Simulation summary

Zr2Al in I4/mcm; r²SCAN+rVV10; conventional cell volume: 250.5 Å³; number of atoms in the cell: 12
YAl3O6 in No. 6; DFT-PBE; conventional cell volume: 112.3 Å³; number of atoms in the cell: 10; volume per atom: 11.23 Å³
PbZn2Se2Te in No. 156; SevenNet-l3i5 (machine-learned potential); conventional cell volume (Z = 2): 360.2 Å³
In5AlN6 in No. 6; PET-MAD-S 1.6 (machine-learned potential); conventional cell volume: 175.5 Å³; number of formula units Z: 1
Ta3Co2Cu in No. 123; MACE-MPA-0 (machine-learned potential); conventional cell volume (Z = 1): 86.79 Å³; volume per atom: 14.47 Å³
CsNiRhCl6 in P-31m; r²SCAN+rVV10; conventional cell volume: 509.7 Å³; number of atoms in the cell: 18
Sc4PdTe in No. 11; DFT-r2SCAN; conventional cell volume: 263.5 Å³; number of atoms in the cell: 12
oP10-CrB4; PET-OMat-S (machine-learned potential); conventional cell volume: 73.79 Å³; number of atoms in the cell: 10
Hf2Zr2Pt3Au in Fmm2; PET-MAD-S 1.6 (machine-learned potential); conventional cell volume (Z = 4): 615.0 Å³
CsAgAsCl6 in No. 5; SevenNet-l3i5 (machine-learned potential); conventional cell volume (18 atoms): 617.5 Å³
Ca3SbBr3 in No. 221; DFT-PBEsol; conventional cell volume (Z = 1): 219.1 Å³
SrPaMoO6 in No. 163; DFT-r2SCAN; conventional cell volume: 278.5 Å³; number of atoms in the cell: 18
BaMgSnS4 in No. 82; DFT-PBE; conventional cell volume (Z = 2): 402.6 Å³
shandite Ni3Pb2S2; DFT-PBE; conventional cell volume (hexagonal axes, 21 atoms): 386.8 Å³; volume per atom: 18.42 Å³
BaSr2Te3 in No. 164; DFT-r2SCAN; conventional cell volume (6 atoms): 238.5 Å³
Au4InSn3 in No. 25; DFT-PBEsol; conventional cell volume: 178.0 Å³; number of atoms in the cell: 8
HfTiNbN3 in I4mm; r²SCAN+SOC; conventional cell volume (12 atoms): 129.1 Å³
SrSn2Sb2As4 in No. 164; DFT-r2SCAN; conventional cell volume (Z = 1): 245.3 Å³
BaGe2O5 in P21/c; r²SCANh; conventional cell volume (32 atoms): 451.2 Å³
MgZnAs2O7 in No. 5; DFT-PBEsol; conventional cell volume (44 atoms): 519.3 Å³; volume per atom: 11.80 Å³
TiSb2H in No. 160; optB86b-vdW; conventional cell volume (hexagonal axes): 224.8 Å³; number of formula units Z: 3
Na4ZrS4 in No. 137; r²SCAN+rVV10; conventional cell volume (18 atoms): 430.6 Å³
Th3RhIr2Sn3 in No. 156; DFT-r2SCAN; conventional cell volume: 229.1 Å³; number of atoms in the cell: 9
PoO2 in No. 225; DFT-r2SCAN; conventional cell volume (12 atoms): 162.1 Å³
Cs2MoCl6 in No. 139; r²SCAN+rVV10; conventional cell volume (18 atoms): 528.7 Å³
Nb5Ru in No. 123; DFT-r2SCAN; conventional cell volume (6 atoms): 102.9 Å³
TaCu4Al3 in No. 123; DFT-HSE06; conventional cell volume (8 atoms): 108.4 Å³
GeSi4C in No. 8; DFT-PBEsol; conventional cell volume: 199.8 Å³; number of formula units Z: 2
TiO2 in P21/c; DFT-HSE06; conventional cell volume (Z = 8): 574.1 Å³; volume per atom: 23.92 Å³
Nb2O5 in I4/mmm; DFT-PBE; conventional cell volume: 265.4 Å³; number of formula units Z: 2
Hg2ZnBeTe4 in No. 121; DFT-r2SCAN; conventional cell volume (Z = 2): 481.0 Å³; volume per atom: 30.06 Å³
KNaHg2F6 in No. 26; DFT-r2SCAN; conventional cell volume: 320.2 Å³; number of formula units Z: 2; volume per atom: 16.01 Å³